First-principles data

## Ni₂ScB₂C (space group Cmcm, #63)
r²SCAN with the coupling to phonons results
Sommerfeld coefficient γ in r2SCAN, with any correction for spin-orbit coupling: 3.35 mJ/(mol K²)

## C15 W₂Hf
Eliashberg theory (on r²SCAN's linear response, with PBEsol's spin-orbit correction) results
Sommerfeld coefficient γ in r2SCAN, with any correction for spin-orbit coupling: 3.08 mJ/(mol K²)
superconducting temperature by anisotropic Eliashberg theory in r2SCAN, with any correction for spin-orbit coupling: 0.0 K
electron-phonon coupling λ in r2SCAN, with any correction for spin-orbit coupling: 0.19
superconducting temperature by isotropic Eliashberg theory in r2SCAN, with any correction for spin-orbit coupling: 0.0 K
product of λ and the phonons' mean square energy: 65.9 meV²
logarithmic mean energy of the phonons that couple in r2SCAN, with any correction for spin-orbit coupling: 17.4 meV

## Zr₅ScN₆ (space group C2/m, #12)
r²SCAN with the coupling to phonons results
Sommerfeld coefficient γ in r2SCAN, with any correction for spin-orbit coupling: 13.51 mJ/(mol K²)

## ScZrNi4B4C2 (space group P4mm), spin-orbit: if heavy
r²SCAN with the coupling to phonons results
Sommerfeld coefficient γ in r2SCAN, with any correction for spin-orbit coupling: 22.35 mJ/(mol K²)

## Ba7Bi3O2 (space group I4/mmm)
Eliashberg theory (on r²SCAN's linear response, with PBEsol's spin-orbit correction) results
Sommerfeld coefficient γ in r2SCAN, with any correction for spin-orbit coupling: 15.14 mJ/(mol K²)
superconducting temperature by anisotropic Eliashberg theory in r2SCAN, with any correction for spin-orbit coupling: 0.0 K
electron-phonon coupling λ: 0.33
superconducting temperature by isotropic Eliashberg theory: 0.0 K
product of λ and the phonons' mean square energy in r2SCAN, with any correction for spin-orbit coupling: 45 meV²
logarithmic mean energy of the phonons that couple in r2SCAN, with any correction for spin-orbit coupling: 7.9 meV

## CuYCa₃Si₇ (space group P6̄m2, #187), spin-orbit: if heavy
r²SCAN with the coupling to phonons results
Sommerfeld coefficient γ in r2SCAN, with any correction for spin-orbit coupling: 18.48 mJ/(mol K²)

## CaC₇ (space group Cmmm, #65), spin-orbit: if heavy
r²SCAN with the coupling to phonons results
Sommerfeld coefficient γ in r2SCAN, with any correction for spin-orbit coupling: 8.33 mJ/(mol K²)

## Zr₄BN₃ (space group Pm3̄m, #221)
r²SCAN with the coupling to phonons results
Sommerfeld coefficient γ in r2SCAN, with any correction for spin-orbit coupling: 8.80 mJ/(mol K²)